Calculated properties

With HISS, we obtain for TlInS (space group Cmcm) a conventional cell volume of 341.0 Å³ and a number of atoms in the cell of 12.
With PBE, we obtain for tetragonal LaMgSi (space group I4_1md) a unit cell volume (12 atoms) of 309.8 Å³.
Calculations on L12 ZrPt3 with PET-OMAD-S (machine-learned potential) yield a cell volume V of 63.74 Å³ and a number of atoms in the cell of 4.
With AM05, we obtain for monoclinic MoRuPt4Si6 (space group Pm) a volume of the conventional unit cell (Z = 1) of 172.5 Å³ and a volume per atom of 14.38 Å³.
Calculations on tetragonal LiCuO (space group I4/mmm) with r²SCAN yield a unit cell volume of 270.0 Å³ and a number of atoms in the cell of 24.
With PBE, we obtain for w-BN (space group P63mc) a unit cell volume (Z = 2) of 23.87 Å³ and a volume per atom of 5.966 Å³.
With PBEsol, we obtain for tetragonal Ti2TaNbNi2Si10 (space group I4/mmm) a cell volume of 440.7 Å³ and a number of formula units Z of 2.
With HSE06, we obtain for Ba2MoO4 (space group I4/mmm) a volume of the conventional unit cell of 214.0 Å³ and a number of atoms in the cell of 14.